Simulation summary

formula  symmetry  method  remark  result
monoclinic Ge₃SiTi₄  Cm  PBEsol  -  conventional cell volume 267.3 Å³; number of formula units Z 2
tetragonal LiMgO₁₂Ta₄  I4₁md  r2SCAN  -  unit cell volume 828.0 Å³; number of formula units Z 4
cubic Mo₆NiRh  Pm3̄  vdW-DF-cx  -  unit cell volume (8 atoms) 117.7 Å³; volume per atom 14.71 Å³
Sm2ZrS5  Pnma  r2SCAN  -  unit-cell volume (Z = 4) 674.9 Å³
Cd2PbGeP4  I-4  HSE06  -  unit cell volume (Z = 2) 394.3 Å³
monoclinic AgCuSe (copper silver selenide)  C2/m  r2SCAN+rVV10  -  unit cell volume 206.0 Å³; number of atoms in the cell 12
tetragonal In₂LiTi  P4/mmm  r2SCAN  -  volume of the unit cell (Z = 1) 74.32 Å³
Ca10SeSTe8  C222  PET-OMat-S (machine-learned potential)  doubtful: it relaxed to a cell whose proportions differ from the given one's by over 8%  unit cell volume 1574 Å³; number of formula units Z 2
PbLi6Sc  R-3m  PBEsol  -  unit cell volume (hexagonal axes, 24 atoms) 459.6 Å³
tetragonal ZrGeO₄ (zirconium germanate)  P4̄2₁m  PBEsol  -  unit cell volume 132.7 Å³; number of formula units Z 2
rhombohedral AsBrHgZn  R3m  PET-OMAD-S (machine-learned potential)  -  cell volume (hexagonal axes) 321.8 Å³; number of formula units Z 3
tetragonal Pt₃Zn  I4/mmm  PBEsol  -  volume of the conventional unit cell (Z = 2) 117.1 Å³
rhombohedral As₂CuRb₅  R3̄m  GAM  -  unit cell volume (hexagonal axes, 24 atoms) 922.4 Å³
LaTaNbIr2  F222  PBEsol  -  unit-cell volume (Z = 4) 415.1 Å³
rhombohedral SiB₆ (silicon hexaboride)  R3̄m  r2SCAN  -  volume of the unit cell (hexagonal axes, Z = 6) 388.5 Å³
CsAcTeSe  R3m  r2SCAN+D3(BJ)-ATM  -  unit cell volume (hexagonal axes) 505.5 Å³; number of formula units Z 3
trigonal BaO₆SeW  P3  r2SCAN  -  unit-cell volume 143.5 Å³; number of atoms in the cell 9
tetragonal PtRhTaZn  I4̄m2  PET-OMat-S (machine-learned potential)  -  cell volume V (8 atoms) 121.6 Å³
ordered Hf₀.₅Zr₀.₅O₂  Cmmm  PW91  -  volume of the conventional unit cell 154.9 Å³; number of atoms in the cell 12; volume per atom 12.91 Å³
hexagonal Co₃IrSc₂  P6₃/mmc  r2SCAN  -  cell volume V (12 atoms) 172.4 Å³; volume per atom 14.37 Å³
B2 AgSc  -  PBEsol  -  unit cell volume (2 atoms) 38.70 Å³; volume per atom 19.35 Å³
ZrSe2  Fm-3m  PBEsol  -  unit cell volume 276.2 Å³; number of atoms in the cell 12
cubic H₄NiSr₂  P2₁3  r2SCAN  -  unit cell volume (28 atoms) 430.9 Å³
monoclinic CsSbF₄ (cesium tetrafluoroantimonate(III))  C2  r2SCAN+D3(BJ)-ATM  -  unit cell volume (12 atoms) 258.6 Å³; volume per atom 21.55 Å³
AuPS4  P-1  r2SCAN+rVV10  -  unit cell volume (12 atoms) 306.5 Å³
orthorhombic AgBaIn₃  Cmcm  r2SCAN  -  conventional cell volume (20 atoms) 564.8 Å³
orthorhombic As₂K₂Si  Ibam  r2SCAN+rVV10  -  volume of the unit cell 579.4 Å³; number of atoms in the cell 20
hexagonal AsCu₂Mg₂P  P6̄m2  PBEsol  -  unit-cell volume (6 atoms) 96.80 Å³
Mg6ScHf5N12  P2/m  LDA  -  conventional cell volume 258.2 Å³; number of formula units Z 1
AlN  P63/mmc  LDA  -  volume of the conventional unit cell (Z = 2) 59.44 Å³
Ta2Al3Pb  Fmmm  PET-MAD-S 1.6 (machine-learned potential)  -  conventional cell volume 527.9 Å³; number of atoms in the cell 24
monoclinic B₅BaKO₉  P2₁/c  PBE+D3  -  volume of the conventional unit cell 798.7 Å³; number of atoms in the cell 64